When CdSrBaAs$_{2}$ (Cmc2$_{1}$) is calculated with PET-OMat-S (machine-learned potential), the unit cell volume (Z = 4) is 626.1 Å³.

When BiAu (Fddd) is calculated with PBEsol, the cell volume V (Z = 16) is 771.8 Å³.

When BaCa2PbO (P4/mmm) is calculated with PBEsol, the volume of the unit cell is 129.3 Å³ and the number of atoms in the cell is 5.

When CoPt3Se6 (R-3) is calculated with r²SCAN, the unit cell volume (hexagonal axes) is 609.4 Å³ and the number of atoms in the cell is 30.

When elpasolite InKCs$_{2}$F$_{6}$ is calculated with PBEsol, the volume of the unit cell (40 atoms) is 788.4 Å³.

We ran r²SCAN+U on vanadium monoxide (VO) (Pmmn) and found that its unit cell volume is 40.04 Å³ and its number of atoms in the cell is 4.

We ran PET-MAD-S 1.6 (machine-learned potential) on PbSi$_{5}$C$_{2}$Ge$_{4}$ (Pm) and found that its unit cell volume (12 atoms) is 222.0 Å³.

We ran r²SCAN on VZnF$_{6}$ (P312) and found that its unit cell volume (8 atoms) is 92.46 Å³.

When Ge$_{3}$CSi$_{12}$ (R3) is calculated with PBE, the volume of the conventional unit cell (hexagonal axes, Z = 3) is 848.5 Å³.

We ran TM on Bi2ScAlO6 (R3) and found that its unit cell volume (hexagonal axes) is 368.7 Å³, its number of atoms in the cell is 30 and its volume per atom is 12.29 Å³.

We ran revPBE on L12 TiPd3 (Pm-3m) and found that its unit cell volume is 61.49 Å³, its number of atoms in the cell is 4 and its volume per atom is 15.37 Å³.

We ran r²SCAN on Ni$_{2}$Pt$_{5}$Co$_{2}$Pd (P2/m) and found that its unit-cell volume (Z = 1) is 136.7 Å³.